DFT results

Task: estimate the r2SCAN+rVV10 result for Sn5PTe4 (space group Imm2).
Answer: E_f -0.18 eV/atom

Q: What does PET-MAD-S 1.6 (machine-learned potential) give for Ru2GaP (space group P4/mmm)?
A: The cell volume per atom is 12.9 Å³ per atom.

Task: estimate the MS-PBEl result for 1T-SnSe2 (space group P-3m1).
Answer: reciprocal of the direction-averaged inverse hole effective mass 0.447 m0

Q: What does r2SCAN+rVV10 give for the ZrN(100) [Fm-3m]/BaTiO3(100) [Amm2] interface (remark: this method failed a lab check: work of separation)?
A: The work of separation W_sep is 1.97 J/m².

Task: estimate the r2SCAN+rVV10 with HSE06 band edges result for BeTe(110) [F-43m]/Ga2AsP(112) [P-4m2] [zincblende (110)], lattice match 2 (remark: not checked against measurements).
Answer: valence-band edge of the film above that of the substrate -0.07 eV and conduction-band edge of the film above that of the substrate 0.55 eV

Task: estimate the r2SCAN with spin-orbit coupling result for Ti2SeS3 (space group C2/m).
Answer: E_inv (r2SCAN, negative for inverted bands) -0.21 eV

Task: estimate the r2SCAN result for Y6PdZn (space group I4/mmm).
Answer: principal EFG component Vzz at the Pd site 2.50 ×10²¹ V/m², Pd-site field-gradient asymmetry parameter 0.03, magnitude of the Pd quadrupole coupling constant 39.9 MHz, highest-frequency Pd NQR line 12.0 MHz, principal EFG component Vzz at the Zn site -1.74 ×10²¹ V/m² and Zn-site field-gradient asymmetry parameter 0.09

Task: estimate the r2SCAN result for CuAl2CrTi2S8 (space group Cm).
Answer: DOS-weighted average of E − EF over occupied Ti 3d states -3.04 eV, per-atom electron population of the occupied S(3p) states 4.7 and DOS-weighted average of E − EF over occupied S 3p states -4.35 eV

Q: What does r2SCAN give for MgZn5S6 (space group Pmm2)?
A: The cell volume per atom is 20.1 Å³ per atom.

Q: What does r2SCAN+U give for Li2LaCeF8 (space group I-4)?
A: The energy above hull (E_hull) is 37 meV/atom and the density ρ is 4.54 g/cm3.

Task: estimate the r2SCAN result for NiPd4 (space group I4/mmm).
Answer: particle elongation (Gibbs–Wulff construction) 1, flatness of the Wulff construction 1.044, ⟨γ⟩_Wulff 1.66 J/m², 5 nm particle formation energy 0.171 eV/atom and equilibrium morphology sphericity 0.94

Task: estimate the r2SCAN+rVV10 result for Cs2Cd2Te3 (space group I4/m).
Answer: E_f -0.80 eV/atom

Q: What does r2SCAN+U+rVV10 give for Cs2KCu2Cl6 (space group C2/m)?
A: The magnitude of the K quadrupole coupling constant is 2.48 MHz, the highest-frequency K NQR line is 1.26 MHz, the principal EFG component Vzz at the Cu site is -3.39 ×10²¹ V/m², the Cu-site field-gradient asymmetry parameter is 0.41, the magnitude of the Cu quadrupole coupling constant is 18.0 MHz and the highest-frequency Cu NQR line is 9.26 MHz.

Q: What does r2SCAN give for BaPt2Zn3 (space group Cmcm)?
A: The calculated bandgap energy is 0.00 eV.

Q: What does r2SCAN+rVV10 give for PbS(011) surface (space group Pnma) (Pb termination above S)?
A: The calculated surface bandgap Eg is 1.43 eV.

Task: estimate the r2SCAN result for TaNb2 (space group Cmmm).
Answer: mean Bader effective charge QB of Ta -0.12 e and mean Bader effective charge QB of Nb 0.06 e

Q: What does r2SCANh give for TlBi7Ga15IrO36 (space group P1)?
A: The calculated bandgap energy is 1.23 eV.

Q: What does HSE06 + spin-orbit coupling give for holes in CaHAsO4·2H2O (space group Cc) (remark: The holes are so heavy that they may hop rather than move in bands, which the calculation assumes)?
A: The maximum PF/τ at 300 K is 6.7 ×10¹⁰ W/(m K² s), the maximum PF/τ at 600 K is 7.5 ×10¹⁰ W/(m K² s) and the maximum PF/τ at 900 K is 7.2 ×10¹⁰ W/(m K² s).

Q: What does r2SCAN+rVV10 give for the BaHI(001) [P4/nmm]/CuInS2(110) [I-42d] interface?
A: The work of separation W_sep is 0.217 J/m², the minimum interfacial distance is 3.04 Å and the dipole potential step across the interface is -0.578 eV.

Q: What does r2SCAN give for AgGaSiS4 (space group I-4)?
A: The Fröhlich α (electrons) is 0.694, the conduction-band polaron binding energy is 25 meV, the effective mass of the electron polaron is 0.34 m0, the valence-band Fröhlich constant is 2.02, the polaronic binding energy of a hole is 75 meV and the h⁺ polaron eff. mass is 3.6 m0.

Task: estimate the r2SCAN result for Ti2AlC (space group R-3m).
Answer: TCR at 300 K 0.44 % per K, resistivity ρ at T = 77 K 1.0 μΩ cm, electrical resistivity ρ at 300 K of a 8 nm wire oriented along the most favourable of the three axes 19 μΩ cm, current-weighted MFP at 300 K 13 nm, Drude relaxation time at 300 K 24 fs and electronic thermal conductivity κe at 300 K estimated using the Wiedemann-Franz law 51 W/m-K

Task: estimate the r2SCAN result for La2Ga6Al (space group Amm2) (remark: the crystal is unstable).
Answer: exothermicity of the reaction with Mg(s) 5.05 eV per Mg atom

Task: estimate the r2SCAN+U+rVV10 result for Tl2AgCuCl5 (space group Cmc21).
Answer: Tl-6s N(EF) per eV per Tl atom 0.40, Tl-6p N(EF) per eV per Tl atom 0.033, Ag-4d N(EF) per eV per Ag atom 0.90, Cu-3d N(EF) per eV per Cu atom 0.59 and Cl-3p N(EF) per eV per Cl atom 0.48

Q: What does r2SCAN+rVV10 give for Tl(0001)/LaScO3(100) (orthorhombic perovskite type)?
A: The film–substrate separation is 2.42 Å.